Simulation summary

compound & symmetry & method & result \\
\hline
cubic Pd2NaKH6 & Fm-3m, cubic & DFT (r2SCAN) & unit-cell volume 398.0 Å³; number of formula units Z 4 \\
orthorhombic Ca2MgS3 & Immm, orthorhombic & MACE-MPA-0 (machine-learned potential) & cell volume V 258.6 Å³; number of atoms in the cell 12 \\